Within HSE, WN2 (#181) is found to have an electronic permittivity of 8.05, a refractive index of 2.84, a birefringence of 0.149, a reflectance below the gap of 0.229 and an electronic polarisability of 10.4 Å³ per formula unit.
Within r²SCAN, Pu5Pb4 (#193) is found to have an electrons per atom (filled shells, Pu 6d) of 2.2, a band centre from the Fermi level (filled shells, Pu 6d) of -2.44 eV, an electrons per atom (filled shells, Pu 5f) of 5.4, a band centre from the Fermi level (filled shells, Pu 5f) of -1.08 eV, an electrons per atom (filled shells, Pb 6s) of 1.3 and a band centre from the Fermi level (filled shells, Pb 6s) of -8.63 eV.